First-principles data

When AlSCl7 (space group Pc) is calculated with r2SCAN+rVV10, the magnetic moment per atom is 0.00 μB per atom.
We ran HISS on Sn3Ge5 (space group P-4m2, No. 115) (+0.75% (110) biaxial strain) and found that its strain energy is 1.113 meV atom⁻¹ and its average of the two in-plane principal stresses (tension taken as positive) is 0.872 GPa.
When Sc8RhAg2 (space group C2/m, No. 12) is calculated with DFT (r2SCAN), the plasma frequency is 1.48 eV, the root mean square (RMS) electron velocity on the Fermi surface is 1.97 ×10⁵ m/s, the electrical resistivity times electron MFP is 47.3 ×10⁻¹⁶ Ω m², the smallest intraband plasma frequency is 1.39 eV, the max. plasma freq. is 1.53 eV and the resistivity × MFP along the best axis is 42.0 ×10⁻¹⁶ Ω m².
When As2SeS2 (amorphous) is measured, the optical gap is 1.79 eV (298 K, photon energy where absorption coefficient is about 8 cm-1, optical transmission). We ran hybrid DFT (HSE06) on As2SeS2 (space group P21, No. 4) and found that its calculated Eg (direct) is 2.30 eV and its calculated band-gap energy (incl. SOC) is 2.28 eV.
When perovskite RbCaH3 is calculated with DFT (r2SCAN), the elastic constant C11 is 55.7 GPa, the elastic constant C12 is 10.8 GPa and the elastic constant C44 is 19.6 GPa.
We ran r2SCAN+rVV10 on CsPr2Ag3Te5 (space group Cmcm, No. 63) (evaluated at temperature T = 300 K) and found that its upper cut-off frequency enclosing 50% of the integrated spectral thermal conductivity κ(ω) is 22 cm^-1 and its upper cut-off frequency enclosing 90% of the integrated spectral thermal conductivity κ(ω) is 56 cm^-1.
We ran DFT (r2SCAN) on the (10-14) facet of MgBe4CN2 (space group R-3m, No. 166) and found that its surface ionisation energy is 3.43 eV.
When a hole trapped by its own lattice distortion in Li4Ca(BO3)2 (space group Pnnm, No. 58) is calculated with DFT (r2SCAN), the energy gain upon self-trapping is 1.09 eV, the level energy relative to the VBM (E − E_VBM) is 2.59 eV and the energy cost of the lattice distortion is 1.50 eV.
When Ga8P4As3Sb (space group P3m1, No. 156) is calculated with PET-MAD-S 1.6+D3(BJ) (machine-learned potential), the atomic volume is 21.8 A^3/atom.
When ErSb2O4Cl (space group P4/mmm, No. 123) is calculated with DFT (r2SCAN), the DOS effective mass md* of the conduction band is 0.29 m_e, the NC (300 K) is 3.9e+18 per cm³, the energy separation between the two lowest conduction bands is 2.06 eV, the mh is 0.82 m_e, the effective hole mass for density of states calculations is 1.4 m_e and the effective density of states at the valence band edge at 300 K is 4.4e+19 per cm³.
When Sr5Ag5Zn2 (space group C2/m, No. 12) is calculated with DFT (r2SCAN), the elastic constant C11 is 51.5 GPa, the elastic constant C12 is 28.4 GPa, the elastic constant C13 is 24.3 GPa, the elastic constant C22 is 46.8 GPa, the elastic constant C23 is 29.7 GPa and the elastic constant C33 is 43.1 GPa.
When Hf6CuSb2 (space group P-62m, No. 189) is calculated with DFT (r2SCAN), the plasma frequency is 3.08 eV, the root mean square (RMS) electron velocity on the Fermi surface is 3.39 ×10⁵ m/s, the electrical resistivity times electron MFP is 18.2 ×10⁻¹⁶ Ω m², the smallest intraband plasma frequency is 1.58 eV, the max. plasma freq. is 4.85 eV and the resistivity × MFP along the best axis is 7.51 ×10⁻¹⁶ Ω m².
We ran r2SCAN+rVV10 on Zn0.54Sn0.46Ox glass (remark: a learned potential made the glass; this method failed its lab check; its conductivities tend to be low) and found that its Allen-Feldman thermal conductivity at 100 K is 0.457 W/(m K), its Allen-Feldman thermal conductivity at 150 K is 0.605 W/(m K), its Allen-Feldman thermal conductivity at 200 K is 0.707 W/(m K), its Allen-Feldman thermal conductivity at 250 K is 0.778 W/(m K), its Allen-Feldman thermal conductivity at 400 K is 0.886 W/(m K) and its Allen-Feldman thermal conductivity at 500 K is 0.918 W/(m K).
We ran r2SCAN+U on Dy2Co(SO4)2(TeO3)2 (space group P-1, No. 2) (evaluated at temperature T = 300 K) and found that its upper cut-off frequency enclosing 50% of the integrated spectral thermal conductivity κ(ω) is 42 cm^-1.
We ran DFT (r2SCAN) on Fe3RhO (space group Pm-3m, No. 221) and found that its average partial charge on iron by Bader partitioning is 0.73 e, its average partial charge on rhodium by Bader partitioning is -0.88 e and its average partial charge on oxygen by Bader partitioning is -1.29 e.
We ran PBEsol+DMFT at 600 K with a fixed double counting on Li5Fe4Co2As6 (space group P2, No. 3) (double counting: fixed, bands: pbesol, kelvin: 600) and found that its magnetic-ion share of the DMFT DOS at the gap edge where that share is smaller (0 if gapless or if a wide band sets the gap) is 0.00 %.